Bi2Se3 (P21/m) / r²SCAN + spin-orbit coupling (remark: The undoped crystal's own electrons and holes change the coefficient by 10 μV/K or more up to 10¹⁹ per cm³ at 600 K and up to 10²⁰ at 900 K, and the second set's often at heavier doping and lower temperature too. Those values, of which some even have their sign reversed, hang on the gap, and on giving electrons and holes the same relaxation time. r2SCAN usually makes a gap too narrow. HSE06 gives these bands a gap of 0.62 eV) / intrinsic thermopower along the most conductive direction at 300 K: -466 μV K⁻¹ / intrinsic thermopower along the most conductive direction at 600 K: -283 μV K⁻¹ / intrinsic thermopower along the most conductive direction at 900 K: -207 μV K⁻¹ / intrinsic thermopower along the second most conductive direction at 300 K: -415 μV K⁻¹ / intrinsic thermopower along the second most conductive direction at 600 K: -104 μV K⁻¹